{"formula": "KMn5Cl12", "sg": "P21/m", "xc": "r²SCAN+U+rVV10", "unit-cell volume (36 atoms) [Å³]": 862.9}
{"formula": "Ho₆IrO₁₂", "sg": "R3̄, rhombohedral", "xc": "r2SCAN", "unit-cell volume (hexagonal axes, 57 atoms) [Å³]": 754.1}
{"formula": "Pb₅Ge₃O₁₁ (lead germanate)", "sg": "P3, trigonal", "xc": "vdW-DF-cx", "unit-cell volume [Å³]": 966.7, "number of atoms in the cell": 57, "volume per atom [Å³]": 16.96}
{"formula": "ScPtIn₄", "sg": "Cmcm, orthorhombic", "xc": "r2SCAN", "unit-cell volume [Å³]": 535.2, "number of formula units Z": 4}